Calculated properties

optB86b-vdW run on tetragonal FeGeLa in I4_1md, No. 109 (remark: not the ground state) finished: density of states within about 0.2 eV of the Fermi level = 1.449 states/eV per atom, spin polarisation near the Fermi level = -53.08 %, largest spin moment on one atom = 2.110 μB
r2SCAN run on tetragonal Ni4Pt3V in I4/mmm, No. 139 finished: reflectance (450 nm) = 69 %, reflectance (550 nm) = 70 %, reflectance (633 nm) = 71 %, reflectance (650 nm) = 71 %
r2SCAN run on monoclinic Ga7In3 in C2/m, No. 12 finished: permittivity at 633 nm (ε1) = -46, permittivity at 633 nm (ε2) = 21
r2SCAN run on rhombohedral Li2MgPt2Si2 in R-3m, No. 166 finished: states at the Fermi level per eV per atom of its element (Pt 5d) = 0.20, states at the Fermi level per eV per atom of its element (Si 3p) = 0.49